Calculated properties

Within DFT-r2SCAN, Y2Pd3ZnSi4 (P-4m2) is found to have a CIELAB lightness L* of 73, a color coordinate a* of -1, a CIE b* of -1 and a C* of 1. CaPd2Zn9 (P6/mmm) was studied in DFT-r2SCAN, where its CIELAB lightness L* equals 85, its color coordinate a* equals -1, its CIE b* equals 7 and its C* equals 7. CaIrZn2 (Cmcm) was studied in DFT-r2SCAN, where its CIELAB lightness L* equals 83, its color coordinate a* equals -1, its CIE b* equals 2 and its C* equals 2. Within DFT-r2SCAN, NbPdS2 (P63/mmc) is found to have a CIELAB lightness L* of 64, a color coordinate a* of 3, a CIE b* of 2 and a C* of 4. Within DFT-r2SCAN, Mg3Pd2Zn (P4/mmm) is found to have a CIELAB lightness L* of 88, a color coordinate a* of -2, a CIE b* of -1 and a C* of 2. La5CoBi2 (Pbam) was studied in r2SCAN+rVV10, where its CIELAB lightness L* equals 72, its color coordinate a* equals 0.00, its CIE b* equals 1 and its C* equals 1. Within DFT-r2SCAN, Mg4SnBi (C2/c) is found to have a CIELAB lightness L* of 81, a color coordinate a* of -4, a CIE b* of -2 and a C* of 5. Within DFT-r2SCAN, HfRhPtZn (F-43m) is found to have a CIELAB lightness L* of 66, a color coordinate a* of 11, a CIE b* of -6 and a C* of 12. hexagonal YPdAl (P-62m) was studied in DFT-r2SCAN, where its CIELAB lightness L* equals 75, its color coordinate a* equals 2, its CIE b* equals 2 and its C* equals 3. LaTa4N6 (Cmcm) was studied in DFT-r2SCAN, where its CIELAB lightness L* equals 78, its color coordinate a* equals 0.00, its CIE b* equals 19 and its C* equals 19. Within DFT-r2SCAN, Sc5Pt2 (Ibam) is found to have a CIELAB lightness L* of 73, a color coordinate a* of 4, a CIE b* of 6 and a C* of 7. SnMoO4 (I41md) was studied in DFT-r2SCAN, where its CIELAB lightness L* equals 42, its color coordinate a* equals -3, its CIE b* equals -9 and its C* equals 10.